Computed values

When the (10-2) face of monoclinic BaMnFeF7 in P21/c, No. 14 (top layer F, then F, F and F, from the bulk band edges) is calculated with r2SCAN+U, the surface EA is 4.7 eV.
We ran r2SCAN + spin-orbit coupling on orthorhombic FeIr5 in Cmmm, No. 65 and found that its magnetic anisotropy energy density is 5.56 MJ/m³ and its anisotropy energy E_ani is 2.9 meV per magnetic atom.